{"formula": "CrN (chromium mononitride)", "sg": "P-6m2", "xc": "DFT (PBE)", "unit-cell volume [Å³]": 16.13, "number of atoms in the cell": 2}
{"formula": "NiSe (nickel(II) selenide)", "sg": "P6_3/mmc", "xc": "r2SCAN meta-GGA", "volume of the unit cell (Z = 4) [Å³]": 129.7, "volume per atom [Å³]": 16.21}